compound & space group & case & theory & remark & result \\
\hline
monoclinic Na2PdP2O7 & C2/c & H_i & r2SCAN with HSE06 band edges & - & number of unpaired electrons in the +1 charge state 0.00; number of unpaired electrons in the 0 charge state 1 \\
B-Ta2O5 & C2/c & Sb_Ta & r2SCAN with HSE06 band edges & - & number of unpaired electrons in the +1 charge state 1; number of unpaired electrons in the 0 charge state 0.00; number of unpaired electrons in the -2 charge state 0.00 \\
BaTi4O9 & Pmmn & Cl on O's site, site 4e at 0.25 0.6 0.94 & r2SCAN with HSE06 band edges & further charges may be stable & number of unpaired electrons in the +1 charge state 0.00; number of unpaired electrons in the 0 charge state 1 \\
tetragonal ZrO2 & - & Cu_Zr & r2SCAN with HSE06 band edges & - & number of unpaired electrons in the +3 charge state 2; number of unpaired electrons in the +2 charge state 1; number of unpaired electrons in the +1 charge state 0.00; number of unpaired electrons in the -2 charge state 1; number of unpaired electrons in the -3 charge state 0.00 \\
6H-SiC & P63mc & Si_i & r2SCAN with HSE06 band edges & further charges may be stable & number of unpaired electrons in the +4 charge state 0.00; number of unpaired electrons in the +2 charge state 0.00; number of unpaired electrons in the +1 charge state 1; number of unpaired electrons in the 0 charge state 0.00 \\
monoclinic C10Cl8 & P21/c & V_Cl, 4e Wyckoff site, (x, y, z) = (0.25, 0.57, 0.26) & r2SCAN+rVV10 with HSE06 band edges & - & number of unpaired electrons in the 0 charge state 1; number of unpaired electrons in the -1 charge state 0.00 \\
chalcopyrite BeGeN2 & - & V_Be & r2SCAN with HSE06 band edges & - & number of unpaired electrons in the +3 charge state 1; number of unpaired electrons in the +2 charge state 0.00; number of unpaired electrons in the +1 charge state 3; number of unpaired electrons in the 0 charge state 2; number of unpaired electrons in the -1 charge state 1; number of unpaired electrons in the -2 charge state 0.00 \\
Sc2TeS2 & Immm & Mg on Sc's site & r2SCAN+rVV10 with HSE06 band edges & further charges may be stable & number of unpaired electrons in the 0 charge state 1; number of unpaired electrons in the -1 charge state 0.00 \\
HT-clinoenstatite MgSiO3 & - & Si_i & r2SCAN with HSE06 band edges & further charges may be stable & number of unpaired electrons in the +4 charge state 0.00; number of unpaired electrons in the +3 charge state 1; number of unpaired electrons in the +2 charge state 0.00; number of unpaired electrons in the 0 charge state 0.00 \\
hexagonal delafossite CuScO2 & - & H_i & r2SCAN with HSE06 band edges & - & number of unpaired electrons in the +1 charge state 0.00; number of unpaired electrons in the 0 charge state 1; number of unpaired electrons in the -1 charge state 0.00 \\
tetragonal Li8N2Se & I41md & F_Se & r2SCAN with HSE06 band edges & - & number of unpaired electrons in the +1 charge state 0.00; number of unpaired electrons in the 0 charge state 1; number of unpaired electrons in the -1 charge state 0.00 \\
orthorhombic ZnSn2O5 & Cmcm & O_i & r2SCAN with HSE06 band edges & - & number of unpaired electrons in the +2 charge state 0.00; number of unpaired electrons in the +1 charge state 1; number of unpaired electrons in the 0 charge state 0.00; number of unpaired electrons in the -2 charge state 0.00 \\
CaAl2Si2-type BaMg2As2 & - & Cr_Mg & r2SCAN+rVV10 with HSE06 band edges & - & number of unpaired electrons in the +2 charge state 2; number of unpaired electrons in the +1 charge state 3; number of unpaired electrons in the 0 charge state 4; number of unpaired electrons in the -1 charge state 5 \\
Ba3ZnPtO6 & R-3c & F on O's site & r2SCAN with HSE06 band edges & - & number of unpaired electrons in the +1 charge state 0.00; number of unpaired electrons in the 0 charge state 1; number of unpaired electrons in the -1 charge state 0.00 \\
BaMo4O8(PO4)2 & I-42m & interstitial Ba & r2SCAN with HSE06 band edges & further charges may be stable & number of unpaired electrons in the +2 charge state 0.00; number of unpaired electrons in the +1 charge state 1 \\
phenacite-type Ge3N4 & - & P_N, Wyckoff position 6h (0.33, 0.3, 0.25) & r2SCAN with HSE06 band edges & - & number of unpaired electrons in the +2 charge state 0.00; number of unpaired electrons in the +1 charge state 1; number of unpaired electrons in the 0 charge state 0.00 \\
Ca3Al3NbSi2O14 & P321 & Si vacancy & r2SCAN with HSE06 band edges & further charges may be stable & number of unpaired electrons in the 0 charge state 0.00; number of unpaired electrons in the -1 charge state 1; number of unpaired electrons in the -2 charge state 0.00; number of unpaired electrons in the -3 charge state 1; number of unpaired electrons in the -4 charge state 0.00 \\
monoclinic Rb6InP3S14 & C2/c & Br_S, Wyckoff position 8f (0.07, 0.05, 0.35) & r2SCAN+rVV10 with HSE06 band edges & - & number of unpaired electrons in the +1 charge state 0.00; number of unpaired electrons in the 0 charge state 1; number of unpaired electrons in the -1 charge state 0.00 \\
orthorhombic KAuS5 & Ibam & V_Au & r2SCAN with HSE06 band edges & From another starting structure this defect rearranged the whole cell, so a lower form exists, its energies are upper limits, and its levels may be wrong & number of unpaired electrons in the +1 charge state 0.00; number of unpaired electrons in the 0 charge state 1; number of unpaired electrons in the -1 charge state 0.00 \\
tetragonal PdB2O4 & I-42d & B_i & r2SCAN with HSE06 band edges & - & number of unpaired electrons in the +2 charge state 1; number of unpaired electrons in the +1 charge state 0.00; number of unpaired electrons in the 0 charge state 1 \\
tetragonal BaAgTeF & P4/nmm & Sr_Ag & r2SCAN+rVV10 with HSE06 band edges & - & number of unpaired electrons in the +1 charge state 0.00; number of unpaired electrons in the 0 charge state 1; number of unpaired electrons in the -1 charge state 0.00 \\
3R-MoSeS & R3m & Mo vacancy & r2SCAN+rVV10 with HSE06 band edges & further charges may be stable & number of unpaired electrons in the 0 charge state 2; number of unpaired electrons in the -1 charge state 1; number of unpaired electrons in the -2 charge state 0.00; number of unpaired electrons in the -3 charge state 1 \\
monoclinic Ca2(C2O4)Cl2·2H2O & C2/m & V_H & r2SCAN with HSE06 band edges & - & number of unpaired electrons in the +1 charge state 0.00; number of unpaired electrons in the 0 charge state 1; number of unpaired electrons in the -1 charge state 0.00 \\
cubic Ba2YTaO6 & - & V_Ba & r2SCAN with HSE06 band edges & further charges may be stable; The perfect crystal gains by a distortion that a defect or a carrier set off in another calculation, so it is probably unstable at 0 K, and these numbers are for the undistorted form & number of unpaired electrons in the +2 charge state 0.00; number of unpaired electrons in the -1 charge state 1; number of unpaired electrons in the -2 charge state 0.00 \\
orthorhombic Pb3ZrTi2O9 & Pmm2 & Al_Zr & r2SCAN with HSE06 band edges & further charges may be stable & number of unpaired electrons in the 0 charge state 1; number of unpaired electrons in the -1 charge state 0.00 \\
orthorhombic LaInS3 & Pnma & Zr_La & r2SCAN with HSE06 band edges & further charges may be stable & number of unpaired electrons in the +2 charge state 1; number of unpaired electrons in the +1 charge state 0.00; number of unpaired electrons in the -1 charge state 0.00 \\
Ba2SrWO6 & R-3 & K on Ba's site & r2SCAN with HSE06 band edges & - & number of unpaired electrons in the +1 charge state 0.00; number of unpaired electrons in the 0 charge state 1; number of unpaired electrons in the -1 charge state 0.00 \\
monoclinic BaBi2B4O10 & P21/c & Ba_Bi, 4e Wyckoff site, (x, y, z) = (0.27, 0.65, 0.63) & r2SCAN with HSE06 band edges & further charges may be stable & number of unpaired electrons in the 0 charge state 1; number of unpaired electrons in the -1 charge state 0.00 \\
orthorhombic PtOF2 & Pca21 & S_O & r2SCAN+rVV10 with HSE06 band edges & - & number of unpaired electrons in the +1 charge state 1; number of unpaired electrons in the 0 charge state 0.00 \\
orthorhombic CuMgVO4 & Cmcm & H_i & r2SCAN with HSE06 band edges & - & number of unpaired electrons in the +1 charge state 0.00; number of unpaired electrons in the 0 charge state 1 \\
tetragonal Li2SrGeS4 & I-42m & Sr_Li & r2SCAN with HSE06 band edges & - & number of unpaired electrons in the +1 charge state 0.00; number of unpaired electrons in the 0 charge state 1; number of unpaired electrons in the -1 charge state 0.00 \\
HfS2 & P63/mmc & S vacancy & r2SCAN+rVV10 with HSE06 band edges & further charges may be stable & number of unpaired electrons in the +2 charge state 0.00; number of unpaired electrons in the +1 charge state 1 \\